DFT (r2SCAN) gives BiTi₄S₈ (#5) an energy above the hull (EAH) of 56 meV per atom, a cohesive energy (E_coh) of 4.76 eV per atom, a volumetric mass density of 3.90 g/cm³ and a ΔEf with SOC of -1.302 eV per atom.

r2SCAN+rVV10 predicts that Ca2IBr3 (P-3m1) has an energy above the hull (EAH) of 7 meV per atom, a cohesive energy (E_coh) of 3.90 eV per atom, a volumetric mass density of 3.57 g/cm³ and a ΔEf with SOC of -2.171 eV per atom.

r2SCAN+rVV10 predicts that Na3Pr2NdSe6 (C2/m) (remark: 4f levels left out) has an energy above the hull (EAH) of 0.0 meV per atom and a volumetric mass density of 4.93 g/cm³.

DFT (r2SCAN) gives strontium monofluorophosphate (#14) an energy above the hull (EAH) of 0.0 meV per atom, a cohesive energy (E_coh) of 5.54 eV per atom and a volumetric mass density of 3.77 g/cm³.

DFT (r2SCAN) predicts that Cs2ZnSn (Cmcm) has an energy above the hull (EAH) of 0.0 meV per atom, a cohesive energy (E_coh) of 1.78 eV per atom, a volumetric mass density of 4.23 g/cm³ and a ΔEf with SOC of -0.259 eV per atom.

DFT (r2SCAN) predicts that Rb₂MgSnF₆ (#225) has an energy above the hull (EAH) of 78 meV per atom, a cohesive energy (E_coh) of 4.22 eV per atom, a volumetric mass density of 4.29 g/cm³ and a ΔEf with SOC of -3.040 eV per atom.

r2SCAN+rVV10 predicts that KPbAlCl₆ (#149) has an energy above the hull (EAH) of 91 meV per atom, a cohesive energy (E_coh) of 3.52 eV per atom, a volumetric mass density of 3.10 g/cm³ and a ΔEf with SOC of -1.752 eV per atom.

r2SCAN+rVV10 predicts that Ag₂ThCl₆ (#58) has an energy above the hull (EAH) of 51 meV per atom, a cohesive energy (E_coh) of 3.97 eV per atom, a volumetric mass density of 4.57 g/cm³ and a ΔEf with SOC of -1.683 eV per atom.

r2SCAN+U+rVV10 predicts that VF₃·2H₂O (#14) has an energy above the hull (EAH) of 0.0 meV per atom and a volumetric mass density of 2.65 g/cm³.

DFT (r2SCAN) predicts that LaGaTiO5 (C2/c) has an energy above the hull (EAH) of 30 meV per atom, a cohesive energy (E_coh) of 6.33 eV per atom and a volumetric mass density of 5.47 g/cm³.

DFT (r2SCAN) predicts that Ba₂LuO₃Br (#129) has an energy above the hull (EAH) of 0.0 meV per atom, a cohesive energy (E_coh) of 5.79 eV per atom and a volumetric mass density of 6.61 g/cm³.

DFT (r2SCAN) predicts that CuAuF₆ (#148) has an energy above the hull (EAH) of 41 meV per atom, a cohesive energy (E_coh) of 2.94 eV per atom, a volumetric mass density of 5.96 g/cm³ and a ΔEf with SOC of -1.386 eV per atom.

DFT (r2SCAN) gives ordered CaIn₀.₅Al₀.₅F₄ (#10) an energy above the hull (EAH) of 118 meV per atom, a cohesive energy (E_coh) of 5.04 eV per atom and a volumetric mass density of 3.48 g/cm³.

r2SCAN+rVV10 predicts that chromium sulfur bromide (#59) has an energy above the hull (EAH) of 0.0 meV per atom, a cohesive energy (E_coh) of 3.84 eV per atom and a volumetric mass density of 4.09 g/cm³. As measured, CrSBr (Pmmn) has a density of 4.099 g/cm³ (single crystal, 294 K, X-ray density, single-crystal X-ray diffraction).

DFT (r2SCAN) gives Ba₂CaAmO₆ (#14) an energy above the hull (EAH) of 0.0 meV per atom, a cohesive energy (E_coh) of 5.44 eV per atom, a volumetric mass density of 6.76 g/cm³ and a ΔEf with SOC of -2.973 eV per atom.

r2SCAN+U predicts that AlCrTaO₆ (#102) has an energy above the hull (EAH) of 59 meV per atom, a volumetric mass density of 6.56 g/cm³ and a ΔEf with SOC of -2.837 eV per atom.

r2SCAN+rVV10 gives K3NaHf2Se6 (C2/m) an energy above the hull (EAH) of 0.0 meV per atom, a cohesive energy (E_coh) of 4.37 eV per atom, a volumetric mass density of 5.08 g/cm³ and a ΔEf with SOC of -1.577 eV per atom.

DFT (r2SCAN) predicts that Ho₂Be₂SiO₇ (#113) (remark: 4f levels left out) has an energy above the hull (EAH) of 0.0 meV per atom and a volumetric mass density of 6.52 g/cm³.

r2SCAN+rVV10 predicts that C8H8Cl2CuNO2 (P-1) has an energy above the hull (EAH) of 184 meV per atom, a cohesive energy (E_coh) of 4.79 eV per atom and a volumetric mass density of 1.98 g/cm³.

DFT (r2SCAN) predicts that MgTi₂NiIr₂Al₂ (#115) has an energy above the hull (EAH) of 24 meV per atom, a cohesive energy (E_coh) of 5.42 eV per atom, a volumetric mass density of 8.96 g/cm³ and a ΔEf with SOC of -0.769 eV per atom.

DFT (r2SCAN) predicts that NaPH2 (C2/c) has an energy above the hull (EAH) of 0.0 meV per atom, a cohesive energy (E_coh) of 2.55 eV per atom and a volumetric mass density of 1.55 g/cm³.

DFT (r2SCAN) gives K₄CuV₅O₁₅Cl (#75) an energy above the hull (EAH) of 0.0 meV per atom, a cohesive energy (E_coh) of 5.25 eV per atom and a volumetric mass density of 2.91 g/cm³.

r2SCAN+rVV10 gives Rb2ReOCl5 (I4mm) an energy above the hull (EAH) of 49 meV per atom, a cohesive energy (E_coh) of 3.81 eV per atom, a volumetric mass density of 3.94 g/cm³ and a ΔEf with SOC of -1.691 eV per atom.

r2SCAN+rVV10 gives CeI₂F (#194) an energy above the hull (EAH) of 0.0 meV per atom, a cohesive energy (E_coh) of 4.65 eV per atom, a volumetric mass density of 5.62 g/cm³ and a ΔEf with SOC of -2.602 eV per atom.

DFT (r2SCAN) gives Pr₅O₄(TeO₃)₂Br₃ (#12) (remark: 4f levels left out) an energy above the hull (EAH) of 0.0 meV per atom, a volumetric mass density of 5.81 g/cm³ and a ΔEf with SOC of -2.722 eV per atom.

DFT (r2SCAN) gives EuGdCuS₃ (#63) an energy above the hull (EAH) of 0.0 meV per atom, a cohesive energy (E_coh) of 5.07 eV per atom and a volumetric mass density of 6.02 g/cm³.

r2SCAN+rVV10 gives CrSiTe3 (R-3) an energy above the hull (EAH) of 0.0 meV per atom, a cohesive energy (E_coh) of 3.54 eV per atom, a volumetric mass density of 5.51 g/cm³ and a ΔEf with SOC of -0.319 eV per atom. Experimentally, CrSiTe3 (R-3) has a density of 5.621 g/cm³ (hexagonal, calculated from X-ray cell).

r2SCAN+U predicts that Rb2LiPuI5 (Cmc21) has an energy above the hull (EAH) of 0.0 meV per atom and a volumetric mass density of 4.55 g/cm³.

r2SCAN+U gives KFe₂Mo₂O₁₀H₃ (#12) an energy above the hull (EAH) of 14 meV per atom and a volumetric mass density of 3.76 g/cm³.

r2SCAN+U+rVV10 gives Cr(BF₄)Cl (#12) an energy above the hull (EAH) of 29 meV per atom and a volumetric mass density of 2.80 g/cm³.

DFT (r2SCAN) predicts that SrCuMg(PO₄)₂ (#2) has an energy above the hull (EAH) of 11 meV per atom, a cohesive energy (E_coh) of 5.41 eV per atom and a volumetric mass density of 4.03 g/cm³.

DFT (r2SCAN) predicts that Ca₂HgTe₄O₁₀Cl₂ (#2) has an energy above the hull (EAH) of 26 meV per atom, a cohesive energy (E_coh) of 3.93 eV per atom, a volumetric mass density of 4.96 g/cm³ and a ΔEf with SOC of -1.566 eV per atom.